MACE-MPA-0 (machine-learned potential) gives MnCs2S2 (Ibam) (remark: not the ground state) a cell volume of 683.2 Å³ and a number of formula units Z of 4.
PET-OMAD-S (machine-learned potential) predicts that InAu (P3m1) (remark: doubtful: it relaxed to a cell whose proportions differ from the given one's by over 8%) has a volume of the conventional unit cell of 250.6 Å³, a number of formula units Z of 6 and a volume per atom of 20.88 Å³.
DFT (PBEsol) predicts that LuOH (F-43m) has a cell volume (Z = 4) of 134.7 Å³ and a volume per atom of 11.22 Å³.
PET-MAD-S 1.6 (machine-learned potential) gives ReW7 (P-4m2) a volume of the conventional unit cell (Z = 1) of 128.1 Å³.
DFT (r2SCAN) predicts that AlBa3Si2 (P2_1/c) has a unit cell volume of 859.0 Å³ and a number of formula units Z of 4.
DFT (PBEsol) gives Al6Cu (C2/m) a unit-cell volume of 216.0 Å³ and a number of formula units Z of 2.
r2SCANh gives Ga2O3 (Pbcn) a volume of the unit cell (20 atoms) of 185.6 Å³.
r2SCAN+U gives MnO (F-43m) a volume of the conventional unit cell of 105.8 Å³ and a number of formula units Z of 4.